Simulation summary

Compound & Symmetry & Theory & Result \\
\hline
HgMo9B9 & Imma & r2SCAN & unit-cell volume 833.7 Å³; number of formula units Z 4; volume per atom 10.97 Å³ \\
Al9Fe4La16 & Amm2 & PBE & unit-cell volume (58 atoms) 1540 Å³ \\